{"formula": "HoRh(100)/MgSc₂S₄(100)", "xc": "r2SCAN+rVV10", "remark": "this method failed a lab check: work of separation", "interfacial work of separation [J m-2]": 2.10}
{"formula": "RuNb₂O₇", "sg": "P2₁, monoclinic", "xc": "r2SCAN+rVV10", "mass per unit volume [g/cm^3]": 5.63, "energy relative to competing phases [meV/atom]": 73, "E_coh [eV per atom]": 6.37}
{"formula": "W₄MoC₄", "sg": "I4/m, tetragonal", "xc": "r²SCAN", "average volume per atom [Å³ per atom]": 11}
{"formula": "C₇H₅NdO₇S", "sg": "P1̄, triclinic", "xc": "r2SCAN+rVV10", "bulk modulus [GPa]": 47}
{"formula": "La₃N₂Br", "sg": "P6₃/mmc, hexagonal", "xc": "r²SCAN", "average volume per atom [Å³ per atom]": 22}
{"formula": "C38H36", "sg": "P-1", "xc": "HSE", "theoretical Eg [eV]": 1.7}
{"formula": "BaSrMg4BiAs3", "sg": "C2/m", "xc": "r²SCAN", "mass per unit volume [g/cm^3]": 4.51, "energy relative to competing phases [meV/atom]": 40, "E_coh [eV per atom]": 3.19}
{"formula": "RbKAu₂S₂", "sg": "Amm2, orthorhombic", "case": "P_S defect (6-fold site), substituted fraction x = 1/8", "xc": "SOGGA", "remark": "doubtful: it relaxed to a cell whose proportions differ from the given one's by over 8%", "substitution energy [eV]": 1.7}